Simulation summary

Within r²SCAN+rVV10, Cs2TeI4Cl2 in I4/mmm is found to have a Vzz(Cs) of -0.97 ×10²¹ V/m², an asymmetry parameter of the electric field gradient at Cs of 0.00, a magnitude of CQ(Cs) of 0.080 MHz, a highest Cs NQR frequency of 0.017 MHz, a Vzz(Te) of 20.5 ×10²¹ V/m² and an asymmetry parameter of the electric field gradient at Te of 0.00.
K2BeO2 in P21/c was studied in DFT (r2SCAN), where its average vibrational frequency of the potassium atoms equals 134 cm^-1, its average vibrational frequency of the beryllium atoms equals 716 cm^-1 and its average vibrational frequency of the oxygen atoms equals 368 cm^-1.
P-type transport in BeZn3Te4 in I-42m was studied in r²SCAN + SOC, where its thermoelectric power (TEP) at 600 K with doping of 1e+18 per cubic centimetre equals 549 uV/K, its thermoelectric power (TEP) at 600 K with doping of 1e+19 per cubic centimetre equals 352 uV/K, its thermoelectric power (TEP) at 600 K with doping of 1e+20 per cubic centimetre equals 171 uV/K and its thermoelectric power (TEP) at 600 K with doping of 1e+21 per cubic centimetre equals 58 uV/K.
Within derived from AMSET without the carriers' screening of phonons (r²SCAN's bands fitted to HSE06's, with spin-orbit coupling), and from the phonons' Boltzmann equation (r²SCAN), HfZnN2 in P3m1 is found to have a figure of merit zT at 600 K and optimal hole doping, with κl scaled from its 300 K value of 0.106.
Within r²SCAN with HSE06 band edges, a N-site vacancy (V_N) in strontium nitride fluoride (Sr2NF) in Fd-3m is found to have an emission bandwidth at 300 K for hole capture by a center of charge +1 of 0.42 eV.
Within DFT (r2SCAN), a (100)-oriented surface of ZnRhSm in Pnma (Sm termination above Zn) is found to have an outward displacement of the outermost Sm atoms relative to the slab centre of -0.18 Å.
A (100)-oriented surface of Al2InAs2Sb in I-4m2 (6.3 Å film) was studied in HSE03, where its theoretical band gap equals 0.48 eV.
a film of ZnSnAs2(101) (I-42d) on CdGeAs2(101) (I-42d), coincidence cell 2 was studied in r²SCAN+rVV10, where its work of separation equals 1.47 J m-2, its shortest cross-interface distance d_min equals 2.45 Å and its dipole at the interface equals 0.16 eV.
SnCrF4 in C2/c was studied in r²SCAN+U shifted to the HSE06 gap, where its refractive index in the long-wavelength limit equals 1.77, its optical dielectric constant equals 3.14, its real part of the complex refractive index at 589 nm equals 1.83, its birefringence Δn at long wavelengths equals 0.099, its birefringence Δn at 589 nm equals 0.121 and its V-number equals 17.
MgMnF6 in R-3 was studied in GW (G0W0 from r²SCAN), where its theoretical smallest direct gap equals 6.46 eV, its bandgap calculated with spin–orbit coupling (SOC) equals 6.46 eV, its abs(E_VBM↑ − E_VBM↓) equals 1.17 eV, its magnitude of the conduction-band-edge exchange splitting equals 0.25 eV, its Z factor at the valence band edge equals 0.74 and its quasiparticle renormalization factor Z at the CBM equals 0.75.
P-type transport in cubic barium difluoride in Fm-3m was studied in r²SCAN + SOC (remark: The holes are so heavy that they may hop rather than move in bands, which the calculation assumes), where its thermoelectric power (TEP) at 900 K with doping of 1e+18 per cubic centimetre equals 961 uV/K, its thermoelectric power (TEP) at 900 K with doping of 1e+19 per cubic centimetre equals 763 uV/K, its thermoelectric power (TEP) at 900 K with doping of 1e+20 per cubic centimetre equals 565 uV/K and its thermoelectric power (TEP) at 900 K with doping of 1e+21 per cubic centimetre equals 366 uV/K.
Mg2TiSn in P4/mmm was studied in DFT (r2SCAN), where its absolute local spin moment on Ti including SOC equals 1.38 μB.
TiNiGe2 in P4/nmm was studied in DFT (r2SCAN), where its colour parameter L* equals 80, its CIELAB a* (+ red, − green) equals -4, its color parameter b* equals 3 and its colour coordinate C* (CIELAB) equals 5.
Within r²SCAN+rVV10, Ag2BaS2 in I41/amd is found to have a Vzz(S) of -7.14 ×10²¹ V/m², an asymmetry parameter of the electric field gradient at S of 0.23, a magnitude of CQ(S) of 12.0 MHz and a highest S NQR frequency of 6.04 MHz.
CuRu2Nb in P4/mmm was studied in DFT (r2SCAN), where its unscreened plasma frequency equals 5.42 eV, its vF,rms equals 4.21 ×10⁵ m/s, its ρλ equals 8.38 ×10⁻¹⁶ Ω m², its smallest principal plasma frequency equals 4.72 eV, its max. plasma freq. equals 5.73 eV and its ρλ along the most favorable axis equals 7.29 ×10⁻¹⁶ Ω m².
Cs2Rb3IrO6 in C2/m was studied in DFT (r2SCAN), where its absolute local spin moment on Ir including SOC equals 0.70 μB and its total spin magnetic moment with spin-orbit coupling equals 1.86 μB per formula unit.